Computed values

Q: What does r2SCAN+rVV10 give for C16H10ClNO2 (P-1)?
A: The electrons per atom (filled shells, N 2p) is 3.6, the band centre from the valence band top (filled shells, N 2p) is -3.50 eV, the electrons per atom (filled shells, Cl 3p) is 5.0 and the band centre from the valence band top (filled shells, Cl 3p) is -3.07 eV.

Task: estimate the DFT-LDA result for BaSrSi (Pnma).
Answer: lowest optical phonon at the zone centre (negative if imaginary) 46.63 cm⁻¹

Q: What does HSE06 hybrid DFT give for I6MnNa2Sn (R3)?
A: The sizes of the largest moments within atomic spheres (Mn) is 4.62 μB.

Q: What does HSE06 hybrid DFT give for BCaKN2 (I-4m2)?
A: The computed band gap is 2.52 eV.